{"formula": "Mn3NbTi2", "sg": "P4/mmm", "xc": "r2SCAN meta-GGA", "energy of formation [eV per atom]": -0.1}
{"formula": "CoCu10Ni", "sg": "C2/m", "xc": "DFT-LDA", "energy of formation [eV per atom]": 0.1}
{"formula": "AlTi3W", "sg": "C2/m", "xc": "r2SCAN meta-GGA", "bulk modulus [GPa]": 139}
{"formula": "Sn3Si", "sg": "I-42d", "xc": "GAM", "energy of formation [eV per atom]": 0.4}
{"formula": "Ba3LiO6Tc", "sg": "C2/c", "xc": "r2SCAN meta-GGA", "energy above hull [meV/atom]": 4, "cohesive energy [eV/atom]": 5.32, "density [g/cm³]": 5.93}
{"formula": "In3Se2Te2", "sg": "C2/m", "case": "(10-1) surface plane", "xc": "r2SCAN+rVV10", "work function [eV]": 4.7}
{"formula": "As2CuGa3Se2", "sg": "P-4m2", "case": "at 300 K", "xc": "r2SCAN meta-GGA", "frequency below which heat is carried (50%) [cm-1]": 38, "frequency below which heat is carried (90%) [cm-1]": 96}
{"formula": "As3Ca2NiPd4", "sg": "P-4m2", "xc": "r2SCAN meta-GGA", "quadrupole coupling size (Ni) [MHz]": 16.1, "highest NQR line (Ni) [MHz]": 8.07}